1. C10H10Au2Cl2N2S2 in P-1, no. 2: r2SCAN+D3(BJ) volume per atom 13.2 Å^3/atom
2. CaCd3O4 in Pm-3m, no. 221: DFT-r2SCAN density of states effective mass for electrons 0.17 m_e, NC (300 K) 1.8e+18 cm^-3, CB1–CB2 separation 3.78 eV, hole effective mass 1.0 m_e, hole density-of-states effective mass 2.9 m_e, effective valence band density of states (300 K) 1.3e+20 cm^-3
3. Ba2SnBi2 in Immm, no. 71: r2SCAN+rVV10 width of the photon-energy interval showing hyperbolic behaviour 0.00 eV, chroma 2, L* 75.5, a* 1, color coordinate b* -1, lowest of the three principal plasma energies 1.74 eV
4. Y3IrPd2Sn3 in P-62m, no. 189, 119Sn Mössbauer spectrum: DFT-r2SCAN Sn isomer shift relative to CaSnO3 or SnO2 1.61 mm/s, quadrupole splitting ΔEQ of Sn -0.56 mm/s, Vzz(Sn) 6.72 ×10²¹ V/m², electric field gradient asymmetry η at the tin nucleus 0.05